Q: What does PET-OMat-S (machine-learned potential) give for rock-salt BaSe in Fm-3m?
A: The volume of the conventional unit cell (8 atoms) is 299.1 Å³.